- Ca2ZrTiSi2O10 in No. 2: r2SCAN+rVV10 total magnetic moment per atom 0.0 μB/atom